DFT-r2SCAN gives Tm₂OS₂ (P2₁/c, #14) a root-mean-square displacement of Tm along one axis at 0 K of 0.032 Å, a root-mean-square displacement of O along one axis at 0 K of 0.052 Å and a root-mean-square displacement of S along one axis at 0 K of 0.049 Å.

DFT-r2SCAN gives Hf7ZrO16 (P1) a root-mean-square displacement of Hf along one axis at 0 K of 0.026 Å, a root-mean-square displacement of Zr along one axis at 0 K of 0.031 Å and a root-mean-square displacement of O along one axis at 0 K of 0.052 Å.

DFT-r2SCAN predicts that Na₃RuO₄ (C2/m, #12) has a root-mean-square displacement of Na along one axis at 0 K of 0.064 Å, a root-mean-square displacement of Ru along one axis at 0 K of 0.032 Å and a root-mean-square displacement of O along one axis at 0 K of 0.055 Å.

DFT-r2SCAN gives Li3Sc(BO3)2 (P21/c) a root-mean-square displacement of Li along one axis at 0 K of 0.086 Å, a root-mean-square displacement of Sc along one axis at 0 K of 0.041 Å, a root-mean-square displacement of B along one axis at 0 K of 0.052 Å and a root-mean-square displacement of O along one axis at 0 K of 0.057 Å.

DFT-r2SCAN gives K₂VO₂(PO₄) (P2₁/c, #14) a root-mean-square displacement of K along one axis at 0 K of 0.067 Å, a root-mean-square displacement of V along one axis at 0 K of 0.046 Å, a root-mean-square displacement of P along one axis at 0 K of 0.047 Å and a root-mean-square displacement of O along one axis at 0 K of 0.069 Å.

r2SCAN+U gives BaCr₂O₄ (Pmmn, #59) a root-mean-square displacement of Ba along one axis at 0 K of 0.037 Å, a root-mean-square displacement of Cr along one axis at 0 K of 0.036 Å and a root-mean-square displacement of O along one axis at 0 K of 0.052 Å.

DFT-r2SCAN gives PdP2O7 (P21/c) a root-mean-square displacement of Pd along one axis at 0 K of 0.030 Å, a root-mean-square displacement of P along one axis at 0 K of 0.039 Å and a root-mean-square displacement of O along one axis at 0 K of 0.057 Å.

DFT-r2SCAN gives monoclinic wolframite ScNbO₄ a root-mean-square displacement of Sc along one axis at 0 K of 0.042 Å, a root-mean-square displacement of Nb along one axis at 0 K of 0.032 Å and a root-mean-square displacement of O along one axis at 0 K of 0.055 Å.

r2SCAN+U predicts that BaNiIrO6 (P312) has a root-mean-square displacement of Ba along one axis at 0 K of 0.039 Å, a root-mean-square displacement of Ni along one axis at 0 K of 0.035 Å, a root-mean-square displacement of Ir along one axis at 0 K of 0.028 Å and a root-mean-square displacement of O along one axis at 0 K of 0.057 Å.

DFT-r2SCAN gives LiBaZr₂F₁₁ (I4/m, #87) a root-mean-square displacement of Li along one axis at 0 K of 0.089 Å, a root-mean-square displacement of Ba along one axis at 0 K of 0.040 Å, a root-mean-square displacement of Zr along one axis at 0 K of 0.034 Å and a root-mean-square displacement of F along one axis at 0 K of 0.062 Å.

DFT-r2SCAN predicts that AgZn₂AlO₄ (I4̄2m, #121) has a root-mean-square displacement of Ag along one axis at 0 K of 0.049 Å, a root-mean-square displacement of Zn along one axis at 0 K of 0.044 Å, a root-mean-square displacement of Al along one axis at 0 K of 0.045 Å and a root-mean-square displacement of O along one axis at 0 K of 0.055 Å.

DFT-r2SCAN predicts that Sr₂GeO₄ (P2₁/c, #14) has a root-mean-square displacement of Sr along one axis at 0 K of 0.041 Å, a root-mean-square displacement of Ge along one axis at 0 K of 0.036 Å and a root-mean-square displacement of O along one axis at 0 K of 0.062 Å.

r2SCAN+rVV10 predicts that W₃MoSe₆S₂ (P3m1, #156) has a root-mean-square displacement of W along one axis at 0 K of 0.027 Å, a root-mean-square displacement of Mo along one axis at 0 K of 0.031 Å, a root-mean-square displacement of Se along one axis at 0 K of 0.036 Å and a root-mean-square displacement of S along one axis at 0 K of 0.044 Å.

DFT-r2SCAN predicts that BaCO3 (C2/c) has a root-mean-square displacement of Ba along one axis at 0 K of 0.039 Å, a root-mean-square displacement of C along one axis at 0 K of 0.056 Å and a root-mean-square displacement of O along one axis at 0 K of 0.071 Å.

DFT-r2SCAN gives MoSi2-type Ti2Zn (I4/mmm) a root-mean-square displacement of Ti along one axis at 0 K of 0.044 Å and a root-mean-square displacement of Zn along one axis at 0 K of 0.046 Å.

DFT-r2SCAN predicts that Al₂GeO₄ (Ama2, #40) has a root-mean-square displacement of Al along one axis at 0 K of 0.045 Å, a root-mean-square displacement of Ge along one axis at 0 K of 0.041 Å and a root-mean-square displacement of O along one axis at 0 K of 0.059 Å.

DFT-r2SCAN predicts that NdTeF (P4/nmm, #129) has a root-mean-square displacement of Nd along one axis at 0 K of 0.035 Å, a root-mean-square displacement of Te along one axis at 0 K of 0.037 Å and a root-mean-square displacement of F along one axis at 0 K of 0.066 Å.

DFT-r2SCAN predicts that Sc(H2PO4)3 (R3c) has a root-mean-square displacement of Sc along one axis at 0 K of 0.042 Å, a root-mean-square displacement of H along one axis at 0 K of 0.144 Å, a root-mean-square displacement of P along one axis at 0 K of 0.048 Å and a root-mean-square displacement of O along one axis at 0 K of 0.073 Å.

DFT-r2SCAN predicts that Al₅C₃N (P6₃mc, #186) has a root-mean-square displacement of Al along one axis at 0 K of 0.045 Å, a root-mean-square displacement of C along one axis at 0 K of 0.050 Å and a root-mean-square displacement of N along one axis at 0 K of 0.051 Å.

r2SCAN+rVV10 gives Mn₃Si₂Te₆ (P3̄1c, #163) a root-mean-square displacement of Mn along one axis at 0 K of 0.055 Å, a root-mean-square displacement of Si along one axis at 0 K of 0.050 Å and a root-mean-square displacement of Te along one axis at 0 K of 0.041 Å.

r2SCAN+U gives Ni₃TeO₆ (R3, #146) a root-mean-square displacement of Ni along one axis at 0 K of 0.038 Å, a root-mean-square displacement of Te along one axis at 0 K of 0.027 Å and a root-mean-square displacement of O along one axis at 0 K of 0.051 Å.

r2SCAN+U gives MgCr₂O₄ (Fd3̄m, #227) a root-mean-square displacement of Mg along one axis at 0 K of 0.048 Å, a root-mean-square displacement of Cr along one axis at 0 K of 0.035 Å and a root-mean-square displacement of O along one axis at 0 K of 0.050 Å.

DFT-r2SCAN gives calcium ferrite-type SrIn₂O₄ a root-mean-square displacement of Sr along one axis at 0 K of 0.038 Å, a root-mean-square displacement of In along one axis at 0 K of 0.032 Å and a root-mean-square displacement of O along one axis at 0 K of 0.055 Å.

r2SCAN+U gives Co(VO)₂(PO₄)₂ (P2₁/c, #14) a root-mean-square displacement of Co along one axis at 0 K of 0.041 Å, a root-mean-square displacement of V along one axis at 0 K of 0.037 Å, a root-mean-square displacement of P along one axis at 0 K of 0.038 Å and a root-mean-square displacement of O along one axis at 0 K of 0.058 Å.